First-principles data

TeO2 (P42/mnm) by SevenNet-l3i5 (machine-learned potential) -> conventional cell volume 88.76 Å³, number of formula units Z 2
RbErS2 (R-3m) by r2SCAN+rVV10 -> conventional cell volume (hexagonal axes, Z = 3) 315.7 Å³, volume per atom 26.31 Å³
La4O2N2Se (R3m) by DFT (r2SCAN) -> conventional cell volume (hexagonal axes, 27 atoms) 536.2 Å³
GaCu₂RhSc₄ (R3̄m) by DFT (r2SCAN) -> conventional cell volume (hexagonal axes, Z = 3) 415.5 Å³
ZrAl₂SrO₆ (R32) by hybrid DFT (HSE06) -> conventional cell volume (hexagonal axes) 305.0 Å³, number of formula units Z 3
EuYbSi4N7 (P63mc) by DFT (r2SCAN) -> conventional cell volume 302.4 Å³, number of atoms in the cell 26
luzonite-type In₀.₂₅Ga₀.₇₅P (P4̄3m) by PET-OMAD-S (machine-learned potential) -> conventional cell volume (8 atoms) 171.0 Å³, volume per atom 21.38 Å³
Cd₆S₂SeTe₃ (C2/m) by DFT (r2SCAN) -> conventional cell volume (24 atoms) 592.3 Å³
vacancy-ordered double perovskite HfCs₂I₆ by DFT-PBE -> conventional cell volume 1727 Å³, number of atoms in the cell 36
Cu₁₁Ir (P6̄2m) by PET-OMat-S (machine-learned potential) -> conventional cell volume 145.7 Å³, number of atoms in the cell 12
Cd3ZnHgSe3Te2 (Cm) by MACE-MPA-0+D3(BJ) (machine-learned potential) -> conventional cell volume 597.8 Å³, number of formula units Z 2, volume per atom 29.89 Å³
Fe₂B (I4/mcm) by DFT-PBE (remark: doubtful) -> conventional cell volume (12 atoms) 109.6 Å³
PoGa2Se4 (I4/m) by DFT (LDA) -> conventional cell volume 352.2 Å³, number of atoms in the cell 14, volume per atom 25.15 Å³
SnZn₆ (R3̄m) by DFT (r2SCAN) -> conventional cell volume (hexagonal axes) 357.3 Å³, number of formula units Z 3
AgPd₂La₂ (P4/mbm) by DFT (r2SCAN) -> conventional cell volume 242.2 Å³, number of atoms in the cell 10
fcc Ar (Fm-3m) by r2SCAN+D3(BJ) (remark: doubtful: two programs disagree under rVV10) -> conventional cell volume (4 atoms) 148.5 Å³
SnMoHf (I4mm) by DFT (r2SCAN) -> conventional cell volume (Z = 2) 115.2 Å³
Rh₃Ni₂Hf₃B (P6̄2m) by DFT (r2SCAN) -> conventional cell volume 127.1 Å³, number of formula units Z 1
MnInO(AsO4) (Pnma) by r2SCAN+U+rVV10 -> conventional cell volume 422.1 Å³, number of atoms in the cell 32
Sr2TiO3F2 (P4/nmm) by DFT-PBEsol -> conventional cell volume 221.5 Å³, number of atoms in the cell 16
AlHgSbTe (Pmn2₁) by DFT (r2SCAN) -> conventional cell volume (Z = 2) 255.8 Å³
SnKSb (P3m1) by TM -> conventional cell volume (Z = 1) 106.4 Å³
Ni₆TiHf (P6̄m2) by DFT-PBEsol -> conventional cell volume 95.02 Å³, number of formula units Z 1
NpTl₃K₂S₆ (C2/m) by r2SCAN+rVV10 -> conventional cell volume 669.4 Å³, number of atoms in the cell 24
Co₂SbTe₂ (P6₃/mmc) by r2SCAN+rVV10 -> conventional cell volume (Z = 2) 202.0 Å³, volume per atom 20.20 Å³
Rh₃Ni₃O₈ (P4₃32) by DFT (r2SCAN) -> conventional cell volume (56 atoms) 594.2 Å³
Ga₇Zn₂Ca₂Sr (R3̄m) by hybrid DFT (HSE06) -> conventional cell volume (hexagonal axes) 732.9 Å³, number of formula units Z 3, volume per atom 20.36 Å³
Y3NCl6 (P-1) by DFT (r2SCAN) -> conventional cell volume (Z = 2) 473.8 Å³
IrLa₂O₆ (P2₁/c) by DFT (r2SCAN) -> conventional cell volume (18 atoms) 264.1 Å³
MgTm₅CaS₈ (Immm) by DFT-PBEsol -> conventional cell volume 610.8 Å³, number of atoms in the cell 30
LiN3 (C2/m) by optB86b-vdW -> conventional cell volume 85.52 Å³, number of atoms in the cell 8, volume per atom 10.69 Å³
TaRu4Al3 (Cmmm) by PET-MAD-S 1.6 (machine-learned potential) -> conventional cell volume (32 atoms) 445.7 Å³, volume per atom 13.93 Å³